Sn2InCaTe4 in P2/m by r2SCAN+rVV10 -> conventional cell volume 253.1 Å³, number of atoms in the cell 8
GeMo2SnTe6 in R3 by rev-vdW-DF2 -> conventional cell volume (hexagonal axes, 30 atoms) 869.8 Å³